DFT results

| crystal | space group | system | functional | remark | result |
|---|---|---|---|---|---|
| BiCl6Tl3 | P4_2/m, No. 84 | holes | HSE06 + spin-orbit coupling | - | Seebeck coefficient at 900 K (doping 1e+18 per cm³) 691 μV/K; Seebeck coefficient at 900 K (doping 1e+19 per cm³) 493 μV/K; Seebeck coefficient at 900 K (doping 1e+20 per cm³) 298 μV/K; Seebeck coefficient at 900 K (doping 1e+21 per cm³) 116 μV/K |
| SSeTlY | P-6m2, No. 187 | -1.2% uniaxial strain along [0001] | r²SCAN | - | lowest optical phonon at the zone centre (negative if imaginary) 34.55 cm⁻¹; mean electronic relative permittivity 6.921; long-wavelength refractive index (mean over directions) 2.631; birefringence (extraordinary less ordinary index) 0.116 |
| Au3C6CdKN6 | P312, No. 149 | - | r²SCAN | - | electrons per atom (filled shells, C 2p) 2.5; band centre from the valence band top (filled shells, C 2p) -3.99 eV; electrons per atom (filled shells, N 2p) 3.7; band centre from the valence band top (filled shells, N 2p) -3.61 eV |
| HgMo3 | Pm-3n, No. 223 | - | HSE06 | - | bulk modulus 245 GPa |
| CoRuSi2Sr | I-4m2, No. 119 | - | r²SCAN | - | volume 17.5 Å³/atom |
| CaLa2Y | R3m, No. 160 | - | r²SCAN | - | magnetic moment 0.00 μB/atom |
| O6RhSr3Tl | R-3c, No. 167 | - | HSE06 | - | theoretical least direct gap 2.05 eV; theoretical band gap with spin-orbit coupling 1.91 eV; theoretical least direct gap with spin-orbit coupling 1.98 eV |
| C11H15AgCl2N2O6S | P2_1, No. 4 | - | r2SCAN+rVV10 | - | electrons per atom (filled shells, Ag 4d) 9.9; band centre from the valence band top (filled shells, Ag 4d) -1.93 eV; electrons per atom (filled shells, C 2p) 2.7; band centre from the valence band top (filled shells, C 2p) -5.56 eV; electrons per atom (filled shells, O 2p) 4.9; band centre from the valence band top (filled shells, O 2p) -4.43 eV |
| Au5Cu4 | I4/mmm, No. 139 | - | r²SCAN | - | bulk modulus 156 GPa |
| Ga7PdSr2 | P-4m2, No. 115 | - | r²SCAN | - | formation energy -0.55 eV/atom |
| Cu4Ge2Mg3 | P-62m, No. 189 | - | r²SCAN | - | shear modulus 33.8 GPa; Young's modulus 90.3 GPa; Poisson ratio 0.33; density 5.64 g/cm³; hydrostatic bulk modulus 90.8 GPa; universal anisotropy index 0.13 |
| BiSiF7 | P21 | electrons | HSE06 + spin-orbit coupling | The electrons are so heavy that they may hop rather than move in bands, which the calculation assumes | Seebeck coefficient at 900 K (doping 1e+18 per cm³) -800 μV/K; Seebeck coefficient at 900 K (doping 1e+19 per cm³) -602 μV/K; Seebeck coefficient at 900 K (doping 1e+20 per cm³) -403 μV/K; Seebeck coefficient at 900 K (doping 1e+21 per cm³) -203 μV/K |
| GeO8SiSn2 | C2/m, No. 12 | - | PBEsol | - | lowest optical phonon at the zone centre (negative if imaginary) 121.0 cm⁻¹; mean electronic relative permittivity 4.407; mean lattice thermal conductivity at 300 K 23.23 W/(m K); mean lattice thermal conductivity at 300 K with a single isotope of each element 23.95 W/(m K); long-wavelength refractive index (mean over directions) 2.099 |
| Ca3BiN | P63/mmc | - | r2SCAN+rVV10 | - | energy above hull 58 meV/atom; cohesive energy 3.99 eV/atom; density 4.65 g/cm³; formation energy with spin-orbit coupling -1.179 eV/atom |
| Co2RuSc6 | Immm, No. 71 | - | r²SCAN | - | formation energy -0.25 eV/atom |
| Ni2TaZr | Amm2, No. 38 | - | r²SCAN | - | electrons per atom (filled shells, Zr 4d) 3.2; band centre from the Fermi level (filled shells, Zr 4d) -2.61 eV; electrons per atom (filled shells, Ta 5d) 4.0; band centre from the Fermi level (filled shells, Ta 5d) -2.59 eV; electrons per atom (filled shells, Ni 3d) 8.7; band centre from the Fermi level (filled shells, Ni 3d) -2.74 eV |
| Ge2Ru2Tb | I4/mmm, No. 139 | - | r²SCAN | - | interband ε2 (0.5 eV) 31; interband ε2 (0.75 eV) 34; interband ε2 (1 eV) 18; interband ε2 (1.25 eV) 13; interband ε2 (1.5 eV) 10; interband ε2 (2 eV) 16 |
| zirconium(IV) fluoride | Ccce, No. 68 | sheet, 3 layers | r2SCAN+D3(BJ) | - | cleavage energy 0.25 J/m2 |
| Ag2HgSSe3Si | Cm, No. 8 | holes | HSE06 + spin-orbit coupling | - | Seebeck coefficient at 300 K (doping 1e+18 per cm³) 509 μV/K; Seebeck coefficient at 300 K (doping 1e+19 per cm³) 316 μV/K; Seebeck coefficient at 300 K (doping 1e+20 per cm³) 154 μV/K; Seebeck coefficient at 300 K (doping 1e+21 per cm³) 53 μV/K |
| rubidium metavanadate | Pbcm, No. 57 | (100) surface plane, terminated by Rb over O | r²SCAN | - | surface energy 0.38 J/m2 |
| N2O3Zr3 | Cm, No. 8 | holes | r2SCAN + spin-orbit coupling | - | Seebeck coefficient at 300 K (doping 1e+18 per cm³) 709 μV/K; Seebeck coefficient at 300 K (doping 1e+19 per cm³) 511 μV/K; Seebeck coefficient at 300 K (doping 1e+20 per cm³) 314 μV/K; Seebeck coefficient at 300 K (doping 1e+21 per cm³) 121 μV/K |
| AuBa2GeSi2 | Fmmm, No. 69 | - | r²SCAN | - | states at Fermi level with spin-orbit coupling 0.16 per eV per atom |
| Mn8O13F3 | P1 | - | r2SCAN+U | - | formation energy -1.98 eV/atom |
| KPb2YBr8 | P2/m | - | r2SCAN+rVV10 | - | electron mass (along b) 0.37 m_e; electron mass (along c) 0.96 m_e; electron mass (along a) 2.5 m_e |
| stibnite Sb2S3 | Pnma | O on S's site, site 4c at 0.2 0.25 0.31 | r2SCAN+rVV10 with HSE06 band edges | further charges may be stable | transition level above valence band (+4/0) 0.23 eV; transition level below conduction band (+4/0) 1.60 eV; transition level above valence band (0/-2) 1.59 eV; transition level below conduction band (0/-2) 0.24 eV |
| CaGaIn2 | I4/mmm, No. 139 | - | r²SCAN | - | electrons per atom (filled shells, Ga 4p) 2.2; band centre from the Fermi level (filled shells, Ga 4p) -2.93 eV |
| Ge2LaNb2 | I4/mmm, No. 139 | (001) surface plane | PBEsol | - | surface energy 1.68 J/m2 |
| amorphous 73.4SnO2–22.2Ga2O3–4.4In2O3 (mol%) | - | - | r2SCAN+rVV10 | a learned potential made the glass | harmonic heat capacity (500 K) 0.476 J/(g K); harmonic heat capacity (600 K) 0.492 J/(g K) |
| Pd3Ag | Pm-3m | - | r²SCAN | - | field gradient Vzz (Pd) 2.42 ×10²¹ V/m²; field gradient's asymmetry (Pd) 0.00; quadrupole coupling size (Pd) 38.6 MHz; highest NQR line (Pd) 11.6 MHz; field gradient Vzz (Ag) 0.00 ×10²¹ V/m² |
| BaSi4O9 | P-6c2 | O vacancy, site 12l at 0.11 0.44 0.11 | r2SCAN with HSE06 band edges | further charges may be stable | transition level above valence band (+2/+1) 2.03 eV; transition level below conduction band (+2/+1) 4.16 eV; transition level above valence band (+1/0) 3.00 eV; transition level below conduction band (+1/0) 3.19 eV |
| AuMoPt2 | P4/mmm, No. 123 | - | r²SCAN | - | electrons per atom (filled shells, Mo 4d) 5.1; band centre from the Fermi level (filled shells, Mo 4d) -3.16 eV; electrons per atom (filled shells, Pt 5d) 8.9; band centre from the Fermi level (filled shells, Pt 5d) -3.74 eV; electrons per atom (filled shells, Au 5d) 9.7; band centre from the Fermi level (filled shells, Au 5d) -4.21 eV |
| ScTiTaO6 | P42nm | holes | r2SCAN + spin-orbit coupling | - | highest power factor over relaxation time (300 K) 6.1 ×10¹⁰ W/(m K² s); highest power factor over relaxation time (600 K) 16 ×10¹⁰ W/(m K² s); highest power factor over relaxation time (900 K) 27 ×10¹⁰ W/(m K² s) |